DFT results

## α-zinc pyrovanadate, Cl_{O}, at (0.22, 0.42, 0.11), Wyckoff 8f, defect E_form minimized over allowed chemical potentials
r2SCAN with HSE06 band edges results
ΔHf (EF = E_VBM + Eg/2): 0.52 eV

## TiGeO3 (space group I4/m, No. 87)
r2SCAN+U+rVV10 and r2SCAN+U and r2SCAN results
average high-frequency dielectric constant ε∞: 5.10

## Sr2CaPtO6 (space group P21/c)
HSE06 results
largest sphere-integrated Pt moment magnitude: 0.70 μB
largest sphere-integrated O moment magnitude: 0.18 μB

## C5H6LiN3O3 (space group P21/c)
r2SCAN+rVV10 results
principal EFG component Vzz at the Li site: 0.138 ×10²¹ V/m²
electric field gradient asymmetry η at the lithium nucleus: 0.45
magnitude of the Li quadrupole coupling constant: 0.134 MHz
highest zero-field quadrupole resonance frequency of the Li nuclei: 0.069 MHz

## RaVO3 (space group P6_3/mmc, No. 194)
r2SCAN results
ρ_calc: 7.93 g/cc
E_compound − E_competing phases: 91 meV atom⁻¹
cohesive energy Ec: 5.81 eV per atom
density of states at the Fermi energy: 0.24 per eV per atom

## Hf4AuAlN2 (space group P-6m2)
r2SCAN results
magnitude of the N quadrupole coupling constant: 0.218 MHz
highest zero-field quadrupole resonance frequency of the N nuclei: 0.164 MHz

## Ti4Ni4GeSi3 (space group Pm, No. 6)
PBEsol results
average DOS within approximately ±0.4 eV of the Fermi level: 0.536 states/eV per atom

## AlB2-type vanadium diboride (space group P6/mmm, No. 191), (10-11) surface
r2SCAN results
vacuum work function: 4.68 eV
experimental value: VB2 (P6/mmm): work function 3.88 eV (probably effective work function, thermionic emission)